First-principles data

At the r2SCAN level, Ag2SeO4 (Fddd, no. 70) shows an elastic constant C11 of 72.0 GPa, an elastic constant C12 of 52.6 GPa, an elastic constant C13 of 61.0 GPa, an elastic constant C22 of 62.1 GPa, an elastic constant C23 of 63.3 GPa and an elastic constant C33 of 125 GPa.
According to r2SCAN, Rh4Sc3P4 (Immm, no. 71) has an elastic constant C11 of 275 GPa, an elastic constant C12 of 125 GPa, an elastic constant C13 of 129 GPa, an elastic constant C22 of 319 GPa, an elastic constant C23 of 96.1 GPa and an elastic constant C33 of 323 GPa.
According to r2SCAN, Ba3SrAu4 (Im-3m) has an elastic constant C11 of 62.4 GPa, an elastic constant C12 of 25.1 GPa and an elastic constant C44 of 14.0 GPa.
According to r2SCAN, ScMg2BiO6 (R3, no. 146) has an elastic constant C11 of 277 GPa, an elastic constant C12 of 111 GPa, an elastic constant C13 of 90.6 GPa, an elastic constant C33 of 243 GPa, an elastic constant C44 of 89.2 GPa and an elastic constant C14 of 2.8 GPa.
According to r2SCAN+rVV10, Cr4AlLiTe8 (F-43m, no. 216) has an elastic constant C11 of 74.5 GPa, an elastic constant C12 of 39.3 GPa and an elastic constant C44 of 29.1 GPa.
According to r2SCAN, V2FeGe (Ama2) has an elastic constant C44 of 137 GPa, an elastic constant C55 of 96.3 GPa and an elastic constant C66 of 87.2 GPa.
At the r2SCAN+rVV10 level, Sc2Te5O13 (P-1, no. 2) shows an elastic constant C24 of 3.5 GPa, an elastic constant C25 of 2.1 GPa, an elastic constant C26 of -12.8 GPa, an elastic constant C34 of -12.5 GPa, an elastic constant C35 of 4.5 GPa and an elastic constant C36 of 5.1 GPa.
At the r2SCAN level, AgSr2F6 (Cmce, no. 64) shows an elastic constant C11 of 123 GPa, an elastic constant C12 of 48.6 GPa, an elastic constant C13 of 48.6 GPa, an elastic constant C22 of 101 GPa, an elastic constant C23 of 47.0 GPa and an elastic constant C33 of 102 GPa.
According to r2SCAN, In2AuMg (Cmcm, no. 63) has an elastic constant C11 of 76.0 GPa, an elastic constant C12 of 59.4 GPa, an elastic constant C13 of 64.3 GPa, an elastic constant C22 of 118 GPa, an elastic constant C23 of 48.0 GPa and an elastic constant C33 of 104 GPa.
At the r2SCAN level, RhSrO2 (Cmcm, no. 63) (remark: elastically unstable) shows an elastic constant C11 of 170 GPa, an elastic constant C12 of 57.5 GPa, an elastic constant C13 of 21.7 GPa, an elastic constant C22 of 164 GPa, an elastic constant C23 of 51.1 GPa and an elastic constant C33 of 226 GPa.
At the r2SCAN+rVV10 level, C24H28Co2 (P-1, no. 2) shows an elastic constant C44 of 4.5 GPa, an elastic constant C55 of 11.0 GPa, an elastic constant C66 of 5.6 GPa, an elastic constant C14 of 0.9 GPa, an elastic constant C15 of -2.6 GPa and an elastic constant C16 of -0.8 GPa.
According to r2SCAN, In4Mg4La5 (I4/m, no. 87) (remark: elastically unstable) has an elastic constant C11 of 44.4 GPa, an elastic constant C12 of 53.8 GPa, an elastic constant C13 of 32.2 GPa, an elastic constant C33 of 76.8 GPa, an elastic constant C44 of 34.7 GPa and an elastic constant C66 of 31.4 GPa.
At the r2SCAN level, K4Ge9O20 (I41/a) shows an elastic constant C16 of 3.8 GPa.
According to r2SCAN+rVV10, C12H12Cl4CuN2 (P-1, no. 2) has an elastic constant C45 of -3.2 GPa, an elastic constant C46 of -2.0 GPa and an elastic constant C56 of -2.2 GPa.
At the r2SCAN level, Al3NiY10 (P6_3/mmc, no. 194) shows an elastic constant C11 of 88.2 GPa, an elastic constant C12 of 31.2 GPa, an elastic constant C13 of 37.0 GPa, an elastic constant C33 of 104 GPa and an elastic constant C44 of 29.7 GPa.
According to r2SCAN+rVV10, Au2PdF6 (P-1, no. 2) has an elastic constant C11 of 56.8 GPa, an elastic constant C12 of 50.2 GPa, an elastic constant C13 of 50.8 GPa, an elastic constant C22 of 76.3 GPa, an elastic constant C23 of 58.3 GPa and an elastic constant C33 of 89.6 GPa.
At the r2SCAN level, GaNi4Ta (C2/m, no. 12) shows an elastic constant C46 of -29.1 GPa.
According to r2SCAN, Ga6MgCa5 (Immm, no. 71) has an elastic constant C44 of 41.6 GPa, an elastic constant C55 of 10.6 GPa and an elastic constant C66 of 30.1 GPa.
At the r2SCAN+rVV10 level, IrSnS4 (P2/m, no. 10) shows an elastic constant C44 of 4.8 GPa, an elastic constant C55 of 12.8 GPa, an elastic constant C66 of 55.5 GPa, an elastic constant C15 of 0.8 GPa, an elastic constant C25 of -14.6 GPa and an elastic constant C35 of 1.6 GPa.
According to r2SCAN, Ru4Zr5Mg (P4/mmm, no. 123) has an elastic constant C11 of 300 GPa, an elastic constant C12 of 90.2 GPa, an elastic constant C13 of 91.7 GPa, an elastic constant C33 of 146 GPa, an elastic constant C44 of 67.0 GPa and an elastic constant C66 of 65.8 GPa.
At the r2SCAN+U level, CrMgSi2O6 (C2/c, no. 15) shows an elastic constant C11 of 159 GPa, an elastic constant C12 of 63.8 GPa, an elastic constant C13 of 73.9 GPa, an elastic constant C22 of 171 GPa, an elastic constant C23 of 77.0 GPa and an elastic constant C33 of 305 GPa.
At the r2SCAN+U level, MnRbF4 (P2_1/c, no. 14) shows an elastic constant C46 of -3.8 GPa.
At the r2SCAN+rVV10 level, C11H13N2O5PZn (P2_1, no. 4) shows an elastic constant C44 of 2.9 GPa, an elastic constant C55 of 4.9 GPa, an elastic constant C66 of 13.6 GPa, an elastic constant C15 of 0.7 GPa, an elastic constant C25 of -3.0 GPa and an elastic constant C35 of 4.9 GPa.
At the r2SCAN level, DyCoC (P42/mmc) shows an elastic constant C11 of 343 GPa, an elastic constant C12 of 42.0 GPa, an elastic constant C13 of 69.7 GPa, an elastic constant C33 of 219 GPa, an elastic constant C44 of 51.4 GPa and an elastic constant C66 of 36.7 GPa.
At the r2SCAN level, Ca2VN3 (C2/c) shows an elastic constant C11 of 161 GPa, an elastic constant C12 of 53.3 GPa, an elastic constant C13 of 62.3 GPa, an elastic constant C22 of 214 GPa, an elastic constant C23 of 62.4 GPa and an elastic constant C33 of 214 GPa.
At the r2SCAN+rVV10 level, Zn2Sr3As4 (C2/m, no. 12) shows an elastic constant C11 of 104 GPa, an elastic constant C12 of 27.5 GPa, an elastic constant C13 of 24.1 GPa, an elastic constant C22 of 97.3 GPa, an elastic constant C23 of 41.6 GPa and an elastic constant C33 of 95.6 GPa.
According to r2SCAN+rVV10, LiHSO4 (P2_1/c, no. 14) has an elastic constant C44 of 12.4 GPa, an elastic constant C55 of 15.2 GPa, an elastic constant C66 of 20.0 GPa, an elastic constant C15 of -3.1 GPa, an elastic constant C25 of -18.5 GPa and an elastic constant C35 of 7.6 GPa.
According to r2SCAN, ScZrCo2 (P4/mmm) has an elastic constant C11 of 213 GPa, an elastic constant C12 of 80.0 GPa, an elastic constant C13 of 69.9 GPa, an elastic constant C33 of 226 GPa, an elastic constant C44 of 67.7 GPa and an elastic constant C66 of 79.3 GPa.
At the r2SCAN level, PtNiFe (Amm2, no. 38) shows an elastic constant C11 of 284 GPa, an elastic constant C12 of 187 GPa, an elastic constant C13 of 168 GPa, an elastic constant C22 of 283 GPa, an elastic constant C23 of 182 GPa and an elastic constant C33 of 274 GPa.
At the r2SCAN+U level, VCr2MnO6 (P1, no. 1) shows an elastic constant C45 of 2.9 GPa, an elastic constant C46 of 1.7 GPa and an elastic constant C56 of -7.0 GPa.
According to r2SCAN, Zr6CrAs2 (P-62m) has an elastic constant C11 of 196 GPa, an elastic constant C12 of 83.2 GPa, an elastic constant C13 of 71.9 GPa, an elastic constant C33 of 143 GPa and an elastic constant C44 of 77.6 GPa.
According to r2SCAN, SnZrAg2 (P4/mmm, no. 123) has an elastic constant C11 of 144 GPa, an elastic constant C12 of 117 GPa, an elastic constant C13 of 72.4 GPa, an elastic constant C33 of 122 GPa, an elastic constant C44 of 43.2 GPa and an elastic constant C66 of 88.7 GPa.